| formula | symmetry | functional | shear modulus of elasticity [GPa] | Young modulus [GPa] |
|---|---|---|---|---|
| NaGdPd2F8 | I422 | DFT (r2SCAN) | 32 | 83 |